Crystal	Symmetry	Method	Quadrupole splitting of ¹¹⁹Sn [mm/s]
Ruddlesden–Popper Cs2SnI2Cl2	I4/mmm	r²SCAN+rVV10	0.49